First-principles data

orthorhombic Sn4AuSb5 [Fmmm, orthorhombic] by PBEsol → cell volume V 1081 Å³, number of formula units Z 4
orthorhombic Ni3CoFe2B6 [Amm2, orthorhombic] by SevenNet-l3i5 (machine-learned potential) → conventional cell volume 194.1 Å³, number of formula units Z 2